{"formula": "orthorhombic Cr2CoB2", "sg": "Cmmm", "xc": "r²SCAN", "electric field gradient V_zz at Cr [×10²¹ V/m²]": -0.32, "η of the EFG at Cr": 0.94, "magnitude of the Cr quadrupole coupling constant [MHz]": 1.15, "position of the highest-frequency peak in the chromium NQR spectrum [MHz]": 0.655, "electric field gradient V_zz at Co [×10²¹ V/m²]": -2.61, "η of the EFG at Co": 0.03}
{"formula": "tetragonal MnTaMoO6", "sg": "P42nm", "xc": "r2SCAN+U", "square root of the per-axis mean-square displacement (MSD) of Mn at 298 K [angstrom]": 0.077, "square root of the per-axis mean-square displacement (MSD) of Ta at 298 K [angstrom]": 0.069, "square root of the per-axis mean-square displacement (MSD) of Mo at 298 K [angstrom]": 0.063, "square root of the per-axis mean-square displacement (MSD) of O at 298 K [angstrom]": 0.078}
{"formula": "Ca6Se5", "sg": "C2/m", "xc": "LDA", "Γ-point frequency of the computational cell's topmost phonon branch [1/cm]": 258.7}
{"formula": "trigonal LaMgAuP2", "sg": "P3m1", "case": "T = 300 K", "xc": "r²SCAN", "cubic force at classical thermal amplitudes (% of harmonic)": 21, "percentage contribution of four-phonon processes to the scattering of heat-carrying phonons": 21, "percent of lattice heat conduction due to interband phonon tunneling": 6}